DFT results

## ordered NbAs0.375P0.625 in No. 35, neutral V(Nb) defect (site 3 of 5), 32-atom supercell
DFT (r2SCAN) results
DOS within ~0.4 eV of EF: 0.402 states/eV per atom

## NiFe2As in No. 139, Sn(As) defect, 1-in-9 replacement
DFT-PBEsol results
DOS within ~0.4 eV of EF: 0.837 states/eV per atom
spin polarization near the Fermi level: -37.41 %
total spin moment ms of the cell: 45.73 μB
maximum local spin moment: 2.430 μB

## HgAg2GeSe2Te2 in No. 40
DFT (LDA) results
DOS within ~0.4 eV of EF: 0.392 states/eV per atom

## Ti3Ni4 in R-3, Be substituting for Ni (14-fold site), 1 in 16
hybrid DFT (HSE06) results
DOS within ~0.4 eV of EF: 0.484 states/eV per atom

## ordered NbMoS2.5Se1.5 in No. 156, under an applied pressure of 3 GPa
rev-vdW-DF2 results
DOS within ~0.4 eV of EF: 0.497 states/eV per atom

## NbRuBa2O6 in No. 123, P4/mmm-ordered, unlike-pair fraction 33%
DFT-PBEsol results
DOS within ~0.4 eV of EF: 0.328 states/eV per atom
spin polarization near the Fermi level: -13.22 %
maximum local spin moment: 0.542 μB
energy relative to the Fm-3m ordering: 40.17 meV atom⁻¹

## D019 Mg3Y in P63/mmc, neutral Mg vacancy, 24-atom cell
DFT (LDA) results
DOS within ~0.4 eV of EF: 0.771 states/eV per atom

## LaCrO4 in I41/a, spins ferromagnetic
DFT-PBEsol results
DOS within ~0.4 eV of EF: 0.394 states/eV per atom
spin polarization near the Fermi level: 96.03 %
maximum local spin moment: 0.894 μB

## Al2NbTi in No. 123, Ta(Nb) defect, 1-in-8 replacement
AM05 results
DOS within ~0.4 eV of EF: 0.628 states/eV per atom

## Ni6Ti7 in No. 166
r2SCAN+rVV10 results
DOS within ~0.4 eV of EF: 1.144 states/eV per atom

## 1T-NbTe2 in No. 164
optB86b-vdW results
DOS within ~0.4 eV of EF: 0.617 states/eV per atom

## NiPt2MnFe2 in No. 99
DFT (r2SCAN) results
remark: not the ground state
DOS within ~0.4 eV of EF: 0.610 states/eV per atom
spin polarization near the Fermi level: -52.12 %
maximum local spin moment: 3.891 μB